Experiment gives VB2 (P6/mmm) a density of 5070 kg/m³ and a cohesive energy of 6.43 eV per atom (hexagonal, atomization energy from thermochemical data at 298 K). When AlB2-type VB2 (P6/mmm) is calculated with r2SCAN, the density ρ is 5.18 g/cm3, the energy above the convex hull of competing phases is -61 meV atom⁻¹, the E_coh per atom is 6.44 eV atom⁻¹ and the D(EF) is 0.40 per eV per atom.
When TiCr4CuSe8 (F-43m) is calculated with r2SCAN+SOC, the m_orb(Cu) for M ∥ a is 0.008 μ_B, the m_orb(Cr) for M ∥ a is -0.005 μ_B and the m_orb(Ti) for M ∥ a is -0.025 μ_B.
We ran PET-OMAD-S (machine-learned potential) on ZnHgCd2S4 (P-4m2) and found that its volume per atom is 23 Å³ per atom.
When Sc3Si (P63/mmc) is calculated with PBEsol, the softest optical mode frequency at q = 0 (negative if unstable) is 81.59 1/cm.
When ScCoNaCl6 (P-31c) is calculated with r2SCAN+U, the paramagnetic Curie–Weiss temperature is -0.60 K.
We ran r2SCAN on BiTaHf2 (P4/nmm) and found that its E_form is 0.0 eV atom⁻¹.
When Li3RbSe2 (C2/m) is calculated with r2SCAN, the average Bader charge of Rb is 0.81 e, the average Bader charge of Li is 0.87 e and the average Bader charge of Se is -1.71 e.
We ran r2SCAN on Sr2MnPt3Sb4 (P-4m2) and found that its density ρ is 9.15 g/cm3.